[r2SCAN+rVV10 with HSE06 band edges] Bi(HSeO3)(SeO3) (Cc, #9), point defect Pb_{Bi}, growth conditions most conducive to defect formation: E_f(q = 0, EF = E_VBM) = 1.09 eV, E_f(q = -1, EF = E_VBM) = 2.34 eV
[r2SCAN+U shifted to the HSE06 gap] Ra2La2Mn4O11 (Cmmm, #65): theoretical onset–gap separation (E_onset − E_gap) = 0.84 eV, threshold energy for direct absorption of 10 per micrometer = 2.87 eV, α_direct at λ = 589 nm = 0.00 per μm, ideal PCE at 0.5 μm absorber thickness (direct transitions only) = 7.8 %
[r2SCAN] Fr2LiF3 (C2/m, #12): m*_DOS (electrons) = 0.38 m₀, NC (300 K) = 5.9e+18 cm⁻³, energy difference between the first and second conduction bands = 1.56 eV, hole effective mass = 3.7 m₀, density of states effective mass of holes = 7.6 m₀, NV (300 K) = 5.3e+20 cm⁻³
[r2SCAN+rVV10] elpasolite Cs2KGdCl6, 155Gd Mössbauer spectrum: δ(Gd) relative to the SmPd3 source = 0.49 mm/s, quadrupole coupling eQV_zz at the Gd site = 0.00 mm/s